First-principles data

rock-salt MgS / DFT (PBE) / conventional cell volume (Z = 4) 143.0 Å³
TaW2 [P6_3/mmc] / MACE-MPA-0 (machine-learned potential) / volume of the unit cell (Z = 4) 206.7 Å³
Nb / DFT (PBE) / conventional cell volume 36.62 Å³ / number of atoms in the cell 2
Y2ZnAl6 [C2/m] / optPBE-vdW / cell volume V (Z = 2) 350.7 Å³
RuGa2 [Fddd] / r²SCAN-L / unit cell volume 343.0 Å³ / number of formula units Z 8
SiGe7 [P-43m] / GFN1-xTB (tight binding) / unit-cell volume 192.1 Å³ / number of formula units Z 1
Pt2SnBi3 [Pm] / r²SCAN+rVV10 / unit cell volume (Z = 1) 153.1 Å³
ZnPI [Cmcm] / DFT-LDA / conventional cell volume (Z = 4) 309.5 Å³
K6Po2Te [Immm] / r²SCAN+rVV10 / unit cell volume (18 atoms) 838.1 Å³
SrVS3 [Cmc2_1] / SevenNet-0 (machine-learned potential) / conventional cell volume (Z = 4) 423.5 Å³
CaGeS2 [R-3m] / DFT (PBE) / cell volume V (hexagonal axes, Z = 3) 264.7 Å³ / volume per atom 22.06 Å³
Rh3Pt [I4/mmm] / HSE06 hybrid DFT / volume of the unit cell 111.1 Å³ / number of atoms in the cell 8 / volume per atom 13.89 Å³
In2Ga4As5Sb [P3m1] / r2SCAN meta-GGA / unit-cell volume (Z = 1) 308.2 Å³ / volume per atom 25.68 Å³
Bi2Sb4SeTe8 [Cm] / PBE+D3(BJ) / volume of the conventional unit cell (Z = 2) 949.3 Å³
Hf5MnFe4 [P4/mmm] / r2SCAN meta-GGA / conventional cell volume 157.9 Å³ / number of atoms in the cell 10 / volume per atom 15.79 Å³
Lu2Si2S7 [C2/m] / DFT (PBEsol) / cell volume V (Z = 2) 506.9 Å³